Calculated properties

Compound	Symmetry	Method	Remark	Result
cubic GeTe	No. 225	r2SCAN meta-GGA	-	cell volume V (Z = 4) 213.3 Å³; volume per atom 26.66 Å³
ZrTa2Al	P4mm	r2SCAN meta-GGA	-	unit cell volume (4 atoms) 74.68 Å³
KCrF4	No. 63	r²SCAN+U	-	unit cell volume 357.4 Å³; number of formula units Z 4
FeCd2Ag	No. 123	HSE12s	doubtful	unit cell volume 75.21 Å³; number of formula units Z 1
MgAgSb	F-43m	DFT-LDA	-	unit cell volume (Z = 4) 262.3 Å³
LaAgAu2Ga2	No. 164	r2SCAN meta-GGA	-	volume of the unit cell (Z = 1) 123.3 Å³
TiZr2O6	No. 139	DFT (PBEsol)	-	cell volume V 185.3 Å³; number of formula units Z 2; volume per atom 10.30 Å³
Al5N2PAs2	No. 160	r2SCAN meta-GGA	-	unit cell volume (hexagonal axes) 509.7 Å³; number of formula units Z 3
InCu7O4	C2/m	MACE-MPA-0 (machine-learned potential)	-	unit cell volume (Z = 2) 346.6 Å³
Mg2Si2PAs3	No. 1	DFT (PBEsol)	-	volume of the unit cell 181.3 Å³; number of formula units Z 1; volume per atom 22.67 Å³
YFe2S3	No. 164	PET-OMat-S (machine-learned potential)	not the ground state	cell volume 102.7 Å³; number of atoms in the cell 6
KAgS	No. 62	r2SCAN meta-GGA	-	cell volume 380.4 Å³; number of formula units Z 4
rhombohedral Sb	No. 166	optB88-vdW	-	unit-cell volume (hexagonal axes) 198.8 Å³; number of atoms in the cell 6; volume per atom 33.13 Å³
Y2SnGe	Pm	r²SCAN+D3(BJ)	-	volume of the conventional unit cell 99.06 Å³; number of formula units Z 1; volume per atom 24.77 Å³
NiIn4	No. 221	r2SCAN meta-GGA	-	unit cell volume 121.8 Å³; number of formula units Z 1; volume per atom 24.37 Å³
RbNbCl6	No. 148	r2SCAN meta-GGA	-	volume of the conventional unit cell (hexagonal axes) 673.7 Å³; number of atoms in the cell 24; volume per atom 28.07 Å³
LiCrMoCl7	No. 7	r2SCAN meta-GGA	-	unit cell volume (20 atoms) 546.8 Å³
cubic K2PtBr6	-	DFT (PBE)	-	cell volume V 1182 Å³; number of atoms in the cell 36
Li3OCl	Pm-3m	DFT (PBEsol)	-	unit cell volume (Z = 1) 56.69 Å³; volume per atom 11.34 Å³
BaLa3	No. 166	r2SCAN meta-GGA	-	unit cell volume (hexagonal axes) 496.9 Å³; number of atoms in the cell 12
Zn2SeTe	P3m1	DFT (PBE)	-	unit cell volume 106.2 Å³; number of atoms in the cell 4; volume per atom 26.56 Å³
Ca23Ge4SbO32	No. 38	HSE06 hybrid DFT	-	unit-cell volume (Z = 2) 1676 Å³; volume per atom 13.97 Å³
α-Mg2C3	-	r²SCAN+D3(BJ)-ATM	-	unit cell volume 124.0 Å³; number of atoms in the cell 10
Ni2CuTe6	C2/m	HSE06+D3(BJ)	-	unit cell volume 381.0 Å³; number of atoms in the cell 18
Sr2ZrCl8	No. 2	r²SCAN+rVV10	-	volume of the conventional unit cell 619.1 Å³; number of atoms in the cell 22
UBi2O6	P-3m1	HSE06 hybrid DFT	-	unit cell volume (9 atoms) 123.4 Å³; volume per atom 13.71 Å³
CaCdO2	No. 129	r2SCAN meta-GGA	-	cell volume 107.0 Å³; number of formula units Z 2
Hf4InBi	No. 65	GAM	-	volume of the unit cell 272.7 Å³; number of atoms in the cell 12; volume per atom 22.72 Å³
La2Ni4Si3Ge	No. 38	PET-OMat-S (machine-learned potential)	-	volume of the unit cell 332.7 Å³; number of formula units Z 2
Ba2NiB6O12	R-3	PET-OMat-S (machine-learned potential)	-	cell volume (hexagonal axes, 63 atoms) 745.3 Å³; volume per atom 11.83 Å³
BaP3	No. 14	r²SCAN+rVV10	-	cell volume 399.4 Å³; number of atoms in the cell 16
InMoO3	No. 2	r2SCAN meta-GGA	-	cell volume (40 atoms) 508.0 Å³